First-principles data

SrCsAs (P4/nmm, tetragonal) (element: Sr) was studied in a learned potential, harmonic, on a structure that the potential relaxed and DFT didn't, where its edge ratio ν_high/ν_low of the lowest-lying vibrational band gap predicted by an ML potential (1 for a gapless spectrum) equals 1, its zero-point energy from a machine-learned potential equals 17.0 meV atom⁻¹, its harmonic lattice entropy at 298 K from ML force field phonons equals 149.4 J/(mol K), its average vibrational frequency of Sr from a machine-learning potential equals 115 cm⁻¹ and its √⟨u²⟩ per Cartesian direction for Sr at T = 298 K (machine-learned force field) equals 0.126 Å.
Within PET-OMAD-S (machine-learned potential), zinc-blende BP (F-43m, cubic) is found to have an average linear CTE at 300 K of 2.849 10⁻⁶/K, a Grüneisen parameter at 300 K of 0.628, a heat capacity at constant pressure (300 K) of 30.26 J/(mol K) and an entropy at 298.15 K of 21.36 J/(mol K). Experiment gives it a linear thermal expansion coefficient of 3.6 10⁻⁶/K (300 K), a heat capacity of 29.6 J/(mol K) (cubic) and a standard entropy of 26.8 J/(mol K) (zincblende, 298.15 K).
Be2La2O5 (C2/c, monoclinic) was studied in PBEsol, harmonic, at constant volume, where its isochoric heat capacity at T = 298 K from harmonic lattice dynamics (DFT-PBEsol) equals 161.1 J/(mol K).
HgCd2S3 (Imm2, orthorhombic) was studied in PBEsol, where its lowest optical phonon frequency at Γ (imaginary shown as negative) equals 32.37 cm⁻¹, its average linear CTE at 300 K equals 3.132 10⁻⁶/K, its Grüneisen parameter at 300 K equals 0.372, its heat capacity at constant pressure (300 K) equals 139.62 J/(mol K) and its entropy at 298.15 K equals 232.68 J/(mol K).
alpha-Ti (P63/mmc, hexagonal) was studied in PBEsol, where its average linear CTE at 300 K equals 7.433 10⁻⁶/K, its Grüneisen parameter at 300 K equals 1.101, its heat capacity at constant pressure (300 K) equals 24.32 J/(mol K) and its entropy at 298.15 K equals 31.75 J/(mol K). When Ti (P63/mmc) is measured, the linear thermal expansion coefficient is 8.5 10⁻⁶/K (hexagonal), the Grüneisen parameter is 1.25, the heat capacity is 25.3 J/(mol K) (α (hcp), 273 to 373 K) and the standard entropy is 7.334 cal/(mol K) (α, 298 K).
Within PBEsol, ordered Sr0.75Ca0.25O (Pm-3m, cubic) is found to have an average linear CTE at 300 K of 16.89 10⁻⁶/K, a Grüneisen parameter at 300 K of 2.179, a heat capacity at constant pressure (300 K) of 45.98 J/(mol K) and an entropy at 298.15 K of 53.86 J/(mol K).
Tl2Te3 (C2/c, monoclinic) (temperature: 600) was studied in PET-OMat, anharmonic (SCPH), on a structure that the potential relaxed and DFT didn't, where its MLIP-based SCPH lattice vibrational free energy at 600 K equals -331.4 meV atom⁻¹ and its vibrational entropy at 600 K from SCPH with a machine-learning potential equals 390.5 J/(mol K).
Within PBEsol, fluorite-type LuH2 is found to have a lowest optical phonon frequency at Γ (imaginary shown as negative) of 1001 cm⁻¹, an average linear CTE at 300 K of 5.846 10⁻⁶/K, a Grüneisen parameter at 300 K of 0.991, a heat capacity at constant pressure (300 K) of 32.28 J/(mol K) and an entropy at 298.15 K of 44.28 J/(mol K).
Within r2SCAN, quasi-harmonic to first order, at constant pressure, Ca2Si (Fm-3m, cubic) is found to have a r2SCAN isobaric heat capacity at 300 K of 71.4 J/(mol K).
Within PBEsol, K4H3Cl (Pm-3m, cubic) is found to have a mean electronic dielectric constant ε_∞ of 2.698, a Grüneisen parameter at 300 K of 1.345, a heat capacity at constant pressure (300 K) of 176.24 J/(mol K), an entropy at 298.15 K of 247.68 J/(mol K), an isotropically averaged refractive index n(λ → ∞) of 1.643 and an optical anisotropy Δn (n_e − n_o) of 0.000.
SnRuHf (P-62m, hexagonal) (element: Sn) was studied in a learned potential, harmonic, at constant volume, on a structure that the potential relaxed and DFT didn't, where its harmonic vibrational heat capacity at T = 298 K using a machine-learning force field (MLFF) equals 71.7 J/(mol K).
Within a learned potential, harmonic, on a structure that the potential relaxed and DFT didn't, Nb2CsO6H (Cc, monoclinic) is found to have an edge ratio ν_high/ν_low of the lowest-lying vibrational band gap predicted by an ML potential (1 for a gapless spectrum) of 1.14, a zero-point energy from a machine-learned potential of 88.8 meV atom⁻¹ and a harmonic lattice entropy at 298 K from ML force field phonons of 218 J/(mol K).